Formula; Symmetry; Method; Volume-normalised absorption cross-section of a small spherical particle in water over 400–700 nm [μm²/μm³]; Volume-normalised absorption cross-section of a small spherical particle in water over 700–1350 nm [μm²/μm³]
LaMn₂C₂; I4/mmm, tetragonal; DFT-r2SCAN; 19; 6.2